Calculated properties

crystal & space group & functional & heat capacity at constant pressure at 300 K by a learned potential [J/(mol K)] \\
\hline
copper arsenide (Cu$_2$As) & Fm-3m & a learned potential, quasi-harmonic to first order, at constant pressure, on a structure that the potential relaxed and DFT didn't & 73.8 \\
molybdenum aluminum silicide (MoAlSi) & P3$_2$12 & PET-OMAD, quasi-harmonic to first order, at constant pressure (on a structure that the potential relaxed and DFT didn't) & 65.7 \\
zirconium nickel antimonide (Zr$_3$Ni$_3$Sb$_4$) & I-43d & a learned potential, quasi-harmonic to first order, at constant pressure, on a structure that the potential relaxed and DFT didn't & 240 \\
Yb$_3$Mg intermetallic & Pm-3m & PET-OMat, quasi-harmonic to first order, at constant pressure (on a structure that the potential relaxed and DFT didn't) & 98.8 \\
Ba1 Ge2 Mg2 O7 & Cmcm & a learned potential, quasi-harmonic to first order, at constant pressure, on a structure that the potential relaxed and DFT didn't & 220 \\
B3 C1 Nb5 & Cmcm & a learned potential, quasi-harmonic to first order, at constant pressure, on a structure that the potential relaxed and DFT didn't & 171.0 \\
BiHg$_6$Pd$_2$Pr & I4/mmm & a learned potential, quasi-harmonic to first order, at constant pressure, on a structure that the potential relaxed and DFT didn't & 253 \\
palladium mercury thallium selenide (Pd$_3$HgTlSe$_2$) & R-3m & PET-OMAD, quasi-harmonic to first order, at constant pressure (on a structure that the potential relaxed and DFT didn't) & 175.0 \\
As1 Dy2 Si2 & P6$_3$/mmc & PET-OMat, quasi-harmonic to first order, at constant pressure (on a structure that the potential relaxed and DFT didn't) & 118.5 \\
Mo4Ni3Al5B4 & Pmmm & a learned potential, quasi-harmonic to first order, at constant pressure, on a structure that the potential relaxed and DFT didn't & 326 \\
LiCa$_2$Al$_3$ intermetallic & P6$_3$/mmc & PET-OMat, quasi-harmonic to first order, at constant pressure (on a structure that the potential relaxed and DFT didn't) & 145.2 \\
indium vanadium fluoride (InVF$_6$) & Imma & PET-OMat, quasi-harmonic to first order, at constant pressure (on a structure that the potential relaxed and DFT didn't) & 169.6 \\